DFT results

SnIrBaGe [P4/nmm, tetragonal] / r2SCAN / distance to the convex hull: 96 meV per atom / crystal binding energy relative to isolated atoms: 4.68 eV atom⁻¹ / density of states at the Fermi level: 0.37 per eV per atom / band value of the electronic specific heat coefficient: 3.52 mJ/(mol K²) / density ρ: 7.99 g/cm3 / formation energy with SOC: -0.588 eV atom⁻¹
Zn$_5$RhSc$_6$ [Cmmm, orthorhombic] / r2SCAN / distance to the convex hull: 0.0 meV per atom / crystal binding energy relative to isolated atoms: 3.60 eV atom⁻¹ / density of states at the Fermi level: 0.57 per eV per atom / band value of the electronic specific heat coefficient: 16.2 mJ/(mol K²) / density ρ: 5.35 g/cm3
PtPd$_3$Ti$_4$ [Pmmm, orthorhombic] / r2SCAN / distance to the convex hull: 97 meV per atom / crystal binding energy relative to isolated atoms: 5.19 eV atom⁻¹ / density of states at the Fermi level: 1.15 per eV per atom / band value of the electronic specific heat coefficient: 21.68 mJ/(mol K²) / density ρ: 9.33 g/cm3 / formation energy with SOC: -0.594 eV atom⁻¹
AuScY$_2$O [P4/mmm, tetragonal] / r2SCAN / distance to the convex hull: 107 meV per atom / crystal binding energy relative to isolated atoms: 5.34 eV atom⁻¹ / density of states at the Fermi level: 0.81 per eV per atom / band value of the electronic specific heat coefficient: 9.55 mJ/(mol K²) / density ρ: 7.48 g/cm3 / formation energy with SOC: -1.652 eV atom⁻¹